DFT results

We ran r2SCAN on the (100) face of Mg₂S₂SeZn (Cmc2₁) (terminated by ZnSe over S and, on the other side, terminated by S over Mg) and found that its mean surface energy is 0.49 J/m² and its mean tensile surface stress averaged over directions is 0.1 N/m.
When the (101) face of ThCr2Si2-type Co₂ScSi₂ (terminated by Co over Si and, on the other side, terminated by Sc over Co) is calculated with r2SCAN, the mean surface energy is 2.51 J/m² and the mean tensile surface stress averaged over directions is 0.7 N/m.
We ran r2SCAN on the (100) face of Ni₄P₁₆W (C2/c) (terminated by P over P and 2 Ni and, on the other side, terminated by 2 P over P) and found that its mean surface energy is 0.81 J/m² and its mean tensile surface stress averaged over directions is 2.5 N/m.
We ran r2SCAN on the (110) face of ordered Mg₀.₂₅Zn₀.₇₅S (P4̄3m) (terminated by Zn₂S₂ over MgZnS₂ and, on the other side, terminated by MgZnS₂ over Zn₂S₂) and found that its mean surface energy is 0.57 J/m² and its mean tensile surface stress averaged over directions is 0.2 N/m.
We ran r2SCAN on the (110) surface of TaW7 (Im-3m) (ending in 4 W over TaW3 and, on the other side, ending in TaW3 over 4 W) and found that its mean surface energy is 3.47 J/m² and its mean tensile surface stress averaged over directions is 4.7 N/m.
When the (100) face of L21 Cu₂InLa (terminated by 2 Cu over LaIn and, on the other side, terminated by LaIn over 2 Cu) is calculated with r2SCAN, the mean surface energy is 0.98 J/m² and the mean tensile surface stress averaged over directions is 1.7 N/m.
We ran r2SCAN+rVV10 on the (110) face of As₃BiGa₄ (P4̄3m) (terminated by Ga over 2 As and, on the other side, terminated by Ga₂BiAs over Ga) and found that its mean surface energy is 0.68 J/m² and its mean tensile surface stress averaged over directions is 0.6 N/m.
When the (110) face of Mn₃Sc₂W (C2/m) (terminated by Sc over WMn₂ and, on the other side, terminated by Mn over Sc) is calculated with r2SCAN, the mean surface energy is 1.96 J/m² and the mean tensile surface stress averaged over directions is 1.2 N/m.
We ran r2SCAN on the (001) face of Al₁₀GdRu₂ (Cmcm) (terminated by Al over Al and Ru₂Al₂ and, on the other side, terminated by GdAl₄ over Al) and found that its mean surface energy is 1.40 J/m² and its mean tensile surface stress averaged over directions is 2.0 N/m.
We ran r2SCAN on the (101) surface of CuInSeS (I212121) (ending in Cu over Se and, on the other side, ending in S over In) and found that its mean surface energy is 0.47 J/m² and its mean tensile surface stress averaged over directions is 0.1 N/m.
We ran r2SCAN on the (110) face of InPt₂Pu₂ (P4/mbm) (terminated by a half layer of Pu over 2 In and, on the other side, terminated by a half layer of Pu over Pt) and found that its mean surface energy is 1.24 J/m² and its mean tensile surface stress averaged over directions is 1.1 N/m.
We ran r2SCAN+rVV10 on the (001) face of Ba₂SbSe₅Sn (Cmc2₁) (terminated by Se over Sn and, on the other side, terminated by Se over Sb and Se) and found that its mean surface energy is 0.47 J/m² and its mean tensile surface stress averaged over directions is 0.5 N/m.